When carbon at the oxygen position next to magnesium at the silicon position (CO–MgSi) in low quartz (silica) is calculated with HSE06 (remark: the host may rearrange around Mg_Si(0)), the association energy (isolated defects minus complex) for neutral defects is 5.00 eV. When Lu on Hf's site next to Y on Hf's site in monoclinic HfO2 (P21/c) is calculated with PBE0 (remark: the host may rearrange around Lu_Hf–Y_Hf(+1); the host may rearrange around Y_Hf(+1)), the association energy (isolated defects minus complex) for (Lu$_{Hf}$–Y$_{Hf}$)$^{•}$ formed from Lu$_{Hf}^{×}$ + Y$_{Hf}^{•}$ is 1.13 eV. We ran HSE06 on sulfur at the arsenic position next to a vacant arsenic site (SAs–VAs) in zinc-blende gallium arsenide (remark: S_As–v_As can rearrange into a lower defect; v_As can rearrange into a lower defect) and found that its association energy (isolated defects minus complex) for Fermi energy at the valence band edge is -0.21 eV. We ran HSE06 on a magnesium divacancy (VMg–VMg) in rock-salt magnesium oxide (remark: the host may rearrange around v_Mg–v_Mg(+1); a lower state of v_Mg–v_Mg(+1) may be missing) and found that its association energy (isolated defects minus complex) for (Va$_{Mg}$–Va$_{Mg}$)$^{•}$ formed from Va$_{Mg}^{×}$ + Va$_{Mg}^{•}$ is 1.27 eV. When Ca on Ga's site next to N on O's site in β-Ga2O3 (C2/m) is calculated with HSE06, the association energy (isolated defects minus complex) for Fermi level at the host's own trapped hole's level is 0.81 eV, the association energy (isolated defects minus complex) for Fermi energy at the conduction band edge is -0.98 eV and the association energy (isolated defects minus complex) for neutral defects is 0.91 eV. We ran PBE0 on tin at the indium position next to a fluorine interstitial defect (Sn$_{In}$–F$_{i}$) in monoclinic IGZO (P2/m) (an ordered alloy) (remark: Sn_In–F_i(+1) is lower with its parts further apart; the host may rearrange around Sn_In–F_i(+1); Sn_In–F_i can rearrange into a lower defect; F_i can rearrange into a lower defect) and found that its association energy (isolated defects minus complex) for (Sn$_{In}$–F$_{i}$)$^{•}$ formed from Sn$_{In}^{•}$ + F$_{i}^{×}$ is -0.22 eV. We ran r2SCAN on germanium at the gallium position next to indium at the gallium position (GeGa–InGa) in α-gallium nitride and found that its association energy (isolated defects minus complex) for (Ge$_{Ga}$–In$_{Ga}$)$^{•}$ formed from Ge$_{Ga}^{•}$ + In$_{Ga}^{×}$ is 0.04 eV. We ran HSE06 on arsenic at the silicon position next to phosphorus at the germanium position (AsSi–PGe) in zinc-blende SiGe (F$\bar{4}$3m) (an ordered alloy) (remark: As_Si–P_Ge can rearrange into a lower defect) and found that its association energy (isolated defects minus complex) for Fermi energy at mid-gap is -0.50 eV, its association energy (isolated defects minus complex) for Fermi energy at the conduction band edge is 0.58 eV and its association energy (isolated defects minus complex) for neutral defects is 0.58 eV. When Mg on Hf's site next to W on Hf's site in HfZrO4 (Pc) (an ordered alloy) is calculated with r2SCAN, the association energy (isolated defects minus complex) for (Mg$_{Hf}$–W$_{Hf}$)$^{•}$ formed from Mg$_{Hf}$′ + W$_{Hf}^{••}$ is 0.57 eV, the association energy (isolated defects minus complex) for (Mg$_{Hf}$–W$_{Hf}$)$^{×}$ formed from Mg$_{Hf}$′′ + W$_{Hf}^{••}$ is 0.84 eV, the association energy (isolated defects minus complex) for (Mg$_{Hf}$–W$_{Hf}$)′ formed from Mg$_{Hf}$′′ + W$_{Hf}^{•}$ is 0.47 eV, the association energy (isolated defects minus complex) for (Mg$_{Hf}$–W$_{Hf}$)′′ formed from Mg$_{Hf}$′′ + W$_{Hf}^{×}$ is 0.06 eV and the association energy (isolated defects minus complex) for (Mg$_{Hf}$–W$_{Hf}$)′′′ formed from Mg$_{Hf}$′′ + W$_{Hf}$′ is -0.14 eV. We ran r2SCAN on Mg on Si's site next to a vacancy of Si in 4H-SiC (P63mc) (remark: Mg_Si–v_Si(-4) may not be converged; Mg_Si–v_Si can rearrange into a lower defect; v_Si can rearrange into a lower defect) and found that its association energy (isolated defects minus complex) for (Mg$_{Si}$–Va$_{Si}$)′′′′ formed from Mg$_{Si}$′′ + Va$_{Si}$′′ is -1.64 eV.